Computed values

InCa2SbN4 [Pmn2_1], temperature: 300, grain: 20, mass of: Ca, mass: 24.3; Boltzmann equation in the hybrid HSE06, with Ca's mass set to 24.3; mean LTC at 300 K and 20 nm grain size from BTE calculations with the HSE06 hybrid functional after changing one element's atomic mass: 5.47 W/m·K